## AlGaSbAs [R3m]
PBEsol+D3 results
volume of the conventional unit cell (hexagonal axes): 304.2 Å³
number of formula units Z: 3